DFT results

At the SCAN level, Ti3VN4 (Pm-3m) shows a unit cell volume of 75.49 Å³ and a number of atoms in the cell of 8.

At the BEEF-vdW level, aluminum (R-3m, #166) shows a unit cell volume (hexagonal axes, 36 atoms) of 851.6 Å³ and a volume per atom of 23.66 Å³.

According to LDA, Na3LiCl4 (P-43m, #215) has a cell volume of 200.3 Å³ and a number of atoms in the cell of 8.

According to LDA, CsAs4N3O6 (P6/mmm, #191) has a unit cell volume of 231.7 Å³ and a number of atoms in the cell of 14.

According to PBEsol, Nb2O3 (R-3) has a cell volume (hexagonal axes, Z = 12) of 803.2 Å³.

At the PBEsol+D3 level, β-indium monoselenide shows a unit cell volume of 225.1 Å³ and a number of formula units Z of 4.

According to HSE03, Zr2Zn2Sn (Cmmm, #65) has a unit cell volume of 189.8 Å³ and a number of atoms in the cell of 10.

At the r2SCAN level, Nb19Ge5 (P-3, #147) shows a volume of the unit cell of 413.0 Å³, a number of atoms in the cell of 24 and a volume per atom of 17.21 Å³.

According to r2SCAN, Sr3Al(BO3)3 (R-3, #148) has a volume of the unit cell (hexagonal axes) of 1092 Å³ and a number of atoms in the cell of 96.

At the RPBE level, Pd3AuInSn (P3m1, #156) shows a unit cell volume of 108.6 Å³ and a number of atoms in the cell of 6.

According to PBEsol, Pt2Co5NiGe4 (Fmm2) has a volume of the conventional unit cell (Z = 4) of 611.2 Å³.

At the PBEsol level, SrAu2SiS3Se (P1) shows a cell volume V of 187.4 Å³, a number of formula units Z of 1 and a volume per atom of 23.43 Å³.